DFT results

## HfV3Si4 in Pmm2
PET-OMAD-S (machine-learned potential) results
conventional cell volume: 112.3 Å³
number of formula units Z: 1

## wurtzite BeS
PBE+D3(BJ) results
cell volume V (Z = 2): 55.90 Å³

## In in Im-3m
r2SCAN meta-GGA results
unit-cell volume (2 atoms): 53.17 Å³

## Nb5Si3 in I4/mcm
PBE0 results
unit-cell volume: 508.8 Å³
number of atoms in the cell: 32

## zinc-blende ScN
PET-MAD-S 1.6+D3(BJ) (machine-learned potential) results
unit cell volume (8 atoms): 114.0 Å³

## SnO in P63mc
rev-vdW-DF2 results
conventional cell volume (8 atoms): 166.0 Å³
volume per atom: 20.74 Å³

## rhombohedral Sb in R-3m
optB86b-vdW results
unit cell volume (hexagonal axes, 6 atoms): 185.9 Å³

## VSiC2 in P3m1
DFT (PBE) results
unit cell volume: 88.07 Å³
number of formula units Z: 2

## Pd6AuIn2 in C2/m
DFT (PBEsol) results
unit cell volume: 285.9 Å³
number of formula units Z: 2

## B20 PtAl
r2SCAN meta-GGA results
unit cell volume: 116.1 Å³
number of formula units Z: 4

## W5MoN6 in P3m1
DFT (PBEsol) results
unit cell volume: 138.5 Å³
number of atoms in the cell: 12
volume per atom: 11.54 Å³

## LiCa4P3N6 in Im-3m
SCAN+rVV10 results
unit cell volume: 407.3 Å³
number of atoms in the cell: 28
volume per atom: 14.55 Å³

## ZrRuFeGe in F-43m
SevenNet-0 (machine-learned potential) results
unit cell volume (16 atoms): 236.6 Å³

## Cs3ThBr7 in Cm
r2SCAN+rVV10 results
unit-cell volume: 944.9 Å³
number of atoms in the cell: 22

## L12 TiCo3
r2SCAN meta-GGA results
remark: doubtful
unit cell volume (4 atoms): 46.13 Å³
volume per atom: 11.53 Å³

## ZnAsSe in P-3m1
HSE06 hybrid DFT results
unit cell volume (6 atoms): 166.7 Å³